First-principles data

Compound & Case & Functional & First-shell O bond distance (max.) [angstrom] & out-of-plane strain ε$_{⊥}$ for the (100) orientation [%] \\
\hline
Rh2O3(II)-type Ga$_{2}$O$_{3}$ & -1% (100) biaxial strain & r2SCAN & 2.168 & 1.138 \\